{"compound": "Cu₂OF₂", "space_group": "C2/c", "method": "r²SCAN+rVV10", "maximum local magnetic moment [Bohr magnetons]": 0.64, "net magnetization [T]": 0.00, "lowest energy among non-FM spin configurations, referenced to FM [meV per magnetic atom]": -41}
{"compound": "ordered Ba₀.₅Sr₀.₅Fe₂O₄", "space_group": "P-31m", "method": "r²SCAN+U", "maximum local magnetic moment [Bohr magnetons]": 3.65, "net magnetization [T]": 0.00, "lowest energy among non-FM spin configurations, referenced to FM [meV per magnetic atom]": -322}
{"compound": "YCoSb2", "space_group": "P4/nmm", "method": "DFT-r2SCAN", "maximum local magnetic moment [Bohr magnetons]": 1.31, "net magnetization [T]": 0.00, "absolute DOS spin polarization at EF [%]": 0.00, "lowest energy among non-FM spin configurations, referenced to FM [meV per magnetic atom]": -11}